r2SCAN meta-GGA gives ordered Ga0.2Al0.8P (Imm2, #44) a Δa/a (%) per 1% ΔV/V of 0.34, a percentage b-axis strain at 1% volumetric strain of 0.34 and a percent c-axis strain at 1% volumetric strain of 0.32. r2SCAN meta-GGA gives N14 P8 Sr1 (Cmcm, #63) a Δa/a (%) per 1% ΔV/V of 0.26, a percentage b-axis strain at 1% volumetric strain of 0.28 and a percent c-axis strain at 1% volumetric strain of 0.46.